r2SCAN+rVV10, with independent particles predicts that tetragonal CdSnBi2 (I-42d) has an extinction coefficient κ of the film at a wavelength of 193 nm of 1.91, a film refractive index at 193 nm of 0.82 and an absorber thickness for OD = 3 at λ = 193 nm of 60 nm.

r2SCAN+U with the gap of HSE06, with independent particles gives monoclinic neodymium oxytungstate (C2/c) an extinction coefficient κ of the film at a wavelength of 193 nm of 0.74 and a film refractive index at 193 nm of 2.38.

r2SCAN+U with the gap of HSE06, with independent particles predicts that tetragonal SrY2Cu2O6 (I4/mmm) has an extinction coefficient κ of the film at a wavelength of 193 nm of 0.36 and a film refractive index at 193 nm of 2.02.